DFT results

HSE06 run on Cu₂InTe₃ (Cc) finished: calculated band gap = 0.00 eV
r2SCAN run on Ba3InNb2O9 (P-3m1) finished: ΔHf = -2.95 eV atom⁻¹
r2SCAN+rVV10 run on FrO₃Sb (R-3) finished: B0 = 30 GPa
HSE06 run on Ge₂LaRu (R-3m), in the LaNiGe₂ lattice (remark: without LO-TO splitting) finished: highest phonon wavenumber at q = 0 (without LO–TO splitting) = 262 cm-1